| Formula | Symmetry | Theory | Remark | Result |
|---|---|---|---|---|
| Co3Ni | P4/mmm, tetragonal | DFT-HSE06 | - | net magnetic moment 6.37 μB/formula unit |
| Hf2In5 | P4/mbm | DFT-r2SCAN | - | total magnetization 0.00 μB per formula unit |
| K4NbO4 | P-421c | DFT-r2SCAN | the magnetic order is undecided | net magnetic moment 0.46 μB per formula unit |
| Zr2OsCu | Fm-3m, cubic | DFT-r2SCAN | - | total spin moment 0.00 μB per formula unit |